With DFT (r2SCAN), we obtain for MnIr2Ga4 (space group R-3m) an electrons per atom (filled shells, Mn 3d) of 5.6, a band centre from the Fermi level (filled shells, Mn 3d) of -3.17 eV, an electrons per atom (filled shells, Ir 5d) of 8.1, a band centre from the Fermi level (filled shells, Ir 5d) of -3.21 eV, an electrons per atom (filled shells, Ga 4s) of 1.0 and a band centre from the Fermi level (filled shells, Ga 4s) of -7.56 eV.